First-principles data

Task: estimate the PBEsol result for CaLa3Pt2Si2 (P-1).
Answer: ΔEf -0.87 eV per atom

Task: estimate the HSE06+BSE result for orthorhombic SiS2 (Ibam) (under uniaxial strain of -2.25% in the [010] direction).
Answer: binding energy Eb of the lowest-energy direct exciton 0.932 eV and refractive index n at 589 nm with electron-hole interaction 2.235

Task: estimate the r2SCAN+U result for FeAlRh2O6 (R3).
Answer: ΔEf -1.69 eV per atom

Q: What does r²SCAN give for Tl2PdCl3Br (Amm2) (under uniaxial strain of -1.6% in the [001] direction)?
A: The elastic strain energy is 0.413 meV per atom and the uniaxial stress (tension positive) is -0.257 GPa.